β′-AgZn (Pm-3m, cubic) / PBEsol / unit cell volume (Z = 1) 30.32 Å³ / volume per atom 15.16 Å³
Mn$_{3}$Co$_{6}$Ga$_{2}$Sb (P-3m1, trigonal) / PBE / unit cell volume (Z = 1) 147.6 Å³